Task: estimate the r2SCAN+rVV10 result for C12H12CuN2O6S [C2/c].
Answer: shear modulus μ 7.6 GPa, E 20.4 GPa, lateral contraction ratio ν 0.34, theoretical density 1.91 g/cm^3, bulk modulus (K) 18.2 GPa and universal elastic anisotropy index 9.7